Computed values

Cs₄BeSb₂ (R3̄m, #166) by DFT-PBEsol -> unit cell volume (hexagonal axes, 21 atoms) 1014 Å³
Ag₃NbS₃Se (R3m, #160) by DFT-HSE06 -> unit cell volume (hexagonal axes) 698.1 Å³, number of formula units Z 3
Sn₂GeZnS₄ (Pm, #6) by r2SCAN+rVV10 -> unit cell volume 185.7 Å³, number of atoms in the cell 8
CdZr₃O (Cmcm, #63) by r2SCAN+rVV10 -> unit cell volume (20 atoms) 360.9 Å³
Cd₂Si₃GeO₁₀ (P1̄, #2) by MACE-MPA-0 (machine-learned potential) -> unit cell volume 173.0 Å³, number of formula units Z 1
Nb4InBi (P4mm) by r2SCAN+rVV10 -> unit cell volume (6 atoms) 126.8 Å³
bcc Fe by DFT-PBE -> unit cell volume 22.78 Å³, number of atoms in the cell 2
MgNiPt₃S₅O₃ (Cm, #8) by r2SCAN+rVV10 -> unit cell volume 427.4 Å³, number of formula units Z 2, volume per atom 16.44 Å³